Within DFT-LDA, a thin film exposing the (001) face of ZrCr$_{2}$S$_{4}$ (film thickness ~11 Å, plane indexed on the ordered lattice, O replacing the outermost S atoms) is found to have a work function Φ of 5.42 eV.

Al$_{2}$TiSi(111) (I4/mmm) was studied in r2SCAN meta-GGA, where its work function Φ equals 4.20 eV.

In$_{4}$CdSb$_{4}$S(10$\bar{1}$1) (R3m) (Sb-terminated, with In and Sb beneath) was studied in r2SCAN+rVV10, where its work function Φ equals 4.05 eV.

The (100) surface of CoP$_{2}$ (cobalt diphosphide) (P2$_{1}$/c) (P-terminated, with Co beneath) was studied in r2SCAN meta-GGA, where its work function Φ equals 5.20 eV.